La2PdGa7 [P4mm]; DFT-r2SCAN; states at the Fermi level per eV per atom of its element (La 5d) 0.34; states at the Fermi level per eV per atom of its element (La 4f) 0.097; states at the Fermi level per eV per atom of its element (Pd 4d) 0.12; states at the Fermi level per eV per atom of its element (Ga 4s) 0.052; states at the Fermi level per eV per atom of its element (Ga 4p) 0.18
Nb2AuN [Cmcm]; DFT-r2SCAN; states at the Fermi level per eV per atom of its element (Nb 4d) 0.80; states at the Fermi level per eV per atom of its element (Au 5d) 0.13; states at the Fermi level per eV per atom of its element (N 2p) 0.12
Ti5MoBi2 [I4/mmm]; DFT-r2SCAN; states at the Fermi level per eV per atom of its element (Ti 3d) 1.20; states at the Fermi level per eV per atom of its element (Mo 4d) 0.33; states at the Fermi level per eV per atom of its element (Bi 6s) 0.030; states at the Fermi level per eV per atom of its element (Bi 6p) 0.14
La3Ni2Rh2As4 [P-3m1]; DFT-r2SCAN; states at the Fermi level per eV per atom of its element (La 5d) 0.45; states at the Fermi level per eV per atom of its element (La 4f) 0.064; states at the Fermi level per eV per atom of its element (Ni 3d) 0.47; states at the Fermi level per eV per atom of its element (Rh 4d) 0.57; states at the Fermi level per eV per atom of its element (As 4s) 0.018; states at the Fermi level per eV per atom of its element (As 4p) 0.26
YCuPO [P4/nmm]; DFT-r2SCAN; states at the Fermi level per eV per atom of its element (Y 4d) 0.086; states at the Fermi level per eV per atom of its element (Cu 3d) 0.32; states at the Fermi level per eV per atom of its element (P 3p) 0.82; states at the Fermi level per eV per atom of its element (O 2p) 0.042
Sc3PtAl3Ge2 [P-62m]; DFT-r2SCAN; states at the Fermi level per eV per atom of its element (Sc 3d) 0.77; states at the Fermi level per eV per atom of its element (Pt 5d) 0.29; states at the Fermi level per eV per atom of its element (Al 3p) 0.26; states at the Fermi level per eV per atom of its element (Ge 4s) 0.027; states at the Fermi level per eV per atom of its element (Ge 4p) 0.13
BaIrSi2 [C2221]; DFT-r2SCAN; states at the Fermi level per eV per atom of its element (Ba 5d) 0.29; states at the Fermi level per eV per atom of its element (Ir 5d) 0.34; states at the Fermi level per eV per atom of its element (Si 3p) 0.33
Bi3MgZn2O8 [P-1]; DFT-r2SCAN; states at the Fermi level per eV per atom of its element (Bi 6s) 0.21; states at the Fermi level per eV per atom of its element (Bi 6p) 0.052; states at the Fermi level per eV per atom of its element (Zn 3d) 0.020; states at the Fermi level per eV per atom of its element (O 2p) 0.22
Zr6IrIn [R-3]; DFT-r2SCAN; states at the Fermi level per eV per atom of its element (Zr 4d) 1.08; states at the Fermi level per eV per atom of its element (Ir 5d) 0.35; states at the Fermi level per eV per atom of its element (In 5s) 0.036; states at the Fermi level per eV per atom of its element (In 5p) 0.31
Zr4IrCu [Cmmm]; DFT-r2SCAN; states at the Fermi level per eV per atom of its element (Zr 4d) 0.44; states at the Fermi level per eV per atom of its element (Ir 5d) 0.29; states at the Fermi level per eV per atom of its element (Cu 3d) 0.063
ZrNi [Pnma]; DFT-r2SCAN; states at the Fermi level per eV per atom of its element (Zr 4d) 0.73; states at the Fermi level per eV per atom of its element (Ni 3d) 0.23
Mg4Cu3Au [P4/mmm]; DFT-r2SCAN; states at the Fermi level per eV per atom of its element (Cu 3d) 0.054; states at the Fermi level per eV per atom of its element (Au 5d) 0.042
Ti4VGa5 [P4/mmm]; DFT-r2SCAN; states at the Fermi level per eV per atom of its element (Ti 3d) 0.93; states at the Fermi level per eV per atom of its element (V 3d) 0.68; states at the Fermi level per eV per atom of its element (Ga 4s) 0.010; states at the Fermi level per eV per atom of its element (Ga 4p) 0.12
MgTi2In2 [P4/mbm]; DFT-r2SCAN; states at the Fermi level per eV per atom of its element (Ti 3d) 1.13; states at the Fermi level per eV per atom of its element (In 5s) 0.006; states at the Fermi level per eV per atom of its element (In 5p) 0.19
MgIn3Ga [P-1]; DFT-r2SCAN; states at the Fermi level per eV per atom of its element (In 5s) 0.12; states at the Fermi level per eV per atom of its element (In 5p) 0.29; states at the Fermi level per eV per atom of its element (Ga 4s) 0.075; states at the Fermi level per eV per atom of its element (Ga 4p) 0.35
CaNiGe [I41md]; DFT-r2SCAN; states at the Fermi level per eV per atom of its element (Ca 3d) 0.25; states at the Fermi level per eV per atom of its element (Ni 3d) 0.62; states at the Fermi level per eV per atom of its element (Ge 4s) 0.021; states at the Fermi level per eV per atom of its element (Ge 4p) 0.55
Nb10Mo [C2/m]; DFT-r2SCAN; states at the Fermi level per eV per atom of its element (Nb 4d) 1.08; states at the Fermi level per eV per atom of its element (Mo 4d) 0.75
Ta2Rh2Pt [C2/m]; DFT-r2SCAN; states at the Fermi level per eV per atom of its element (Ta 5d) 0.82; states at the Fermi level per eV per atom of its element (Rh 4d) 0.45; states at the Fermi level per eV per atom of its element (Pt 5d) 0.32
Cu2Te3 [C2/m]; r2SCAN+rVV10; states at the Fermi level per eV per atom of its element (Cu 3d) 0.16; states at the Fermi level per eV per atom of its element (Te 5s) 0.017; states at the Fermi level per eV per atom of its element (Te 5p) 0.46
Co3Ni3Rh2 [Pmmn]; DFT-r2SCAN; states at the Fermi level per eV per atom of its element (Co 3d) 0.63; states at the Fermi level per eV per atom of its element (Ni 3d) 0.72; states at the Fermi level per eV per atom of its element (Rh 4d) 0.38
Mg3Pd2Zn3 [Cmcm]; DFT-r2SCAN; states at the Fermi level per eV per atom of its element (Pd 4d) 0.18; states at the Fermi level per eV per atom of its element (Zn 3d) 0.006
Sc6Ag5Zn [Immm]; DFT-r2SCAN; states at the Fermi level per eV per atom of its element (Sc 3d) 0.89; states at the Fermi level per eV per atom of its element (Ag 4d) 0.063; states at the Fermi level per eV per atom of its element (Zn 3d) 0.012
TiTeS [P21/m]; r2SCAN+rVV10; states at the Fermi level per eV per atom of its element (Ti 3d) 0.53; states at the Fermi level per eV per atom of its element (Te 5s) 0.005; states at the Fermi level per eV per atom of its element (Te 5p) 0.077; states at the Fermi level per eV per atom of its element (S 3p) 0.046
Fe5Zn3 [Pmm2]; DFT-r2SCAN; states at the Fermi level per eV per atom of its element (Fe 3d) 0.49; states at the Fermi level per eV per atom of its element (Zn 3d) 0.011
SrMgInSn2 [I-4m2]; DFT-r2SCAN; states at the Fermi level per eV per atom of its element (Sr 4d) 0.23; states at the Fermi level per eV per atom of its element (In 5s) 0.073; states at the Fermi level per eV per atom of its element (In 5p) 0.21; states at the Fermi level per eV per atom of its element (Sn 5s) 0.057; states at the Fermi level per eV per atom of its element (Sn 5p) 0.43
Ca5Cu2In [I4/mcm]; DFT-r2SCAN; states at the Fermi level per eV per atom of its element (Ca 3d) 0.41; states at the Fermi level per eV per atom of its element (Cu 3d) 0.044; states at the Fermi level per eV per atom of its element (In 5s) 0.018; states at the Fermi level per eV per atom of its element (In 5p) 0.77
La3Ni8Cu [R3m]; DFT-r2SCAN; states at the Fermi level per eV per atom of its element (La 5d) 0.30; states at the Fermi level per eV per atom of its element (La 4f) 0.034; states at the Fermi level per eV per atom of its element (Ni 3d) 0.54; states at the Fermi level per eV per atom of its element (Cu 3d) 0.043
Y2Pt [C2/m]; DFT-r2SCAN; states at the Fermi level per eV per atom of its element (Y 4d) 0.73; states at the Fermi level per eV per atom of its element (Pt 5d) 0.11
Mg2Pd3Al [Cmmm]; DFT-r2SCAN; states at the Fermi level per eV per atom of its element (Pd 4d) 0.23; states at the Fermi level per eV per atom of its element (Al 3p) 0.49
GdYO2 [P63/mmc]; DFT-r2SCAN; states at the Fermi level per eV per atom of its element (Gd 5d) 0.22; states at the Fermi level per eV per atom of its element (Gd 4f) 0.014; states at the Fermi level per eV per atom of its element (Y 4d) 0.016; states at the Fermi level per eV per atom of its element (O 2p) 0.003
Tl5SbSe6 [C2/m]; r2SCAN+rVV10; states at the Fermi level per eV per atom of its element (Tl 6s) 0.11; states at the Fermi level per eV per atom of its element (Tl 6p) 0.046; states at the Fermi level per eV per atom of its element (Sb 5s) 0.079; states at the Fermi level per eV per atom of its element (Sb 5p) 0.036; states at the Fermi level per eV per atom of its element (Se 4p) 0.21
V12RhGe3 [Pmmm]; DFT-r2SCAN; states at the Fermi level per eV per atom of its element (V 3d) 1.14; states at the Fermi level per eV per atom of its element (Rh 4d) 0.36; states at the Fermi level per eV per atom of its element (Ge 4s) 0.015; states at the Fermi level per eV per atom of its element (Ge 4p) 0.14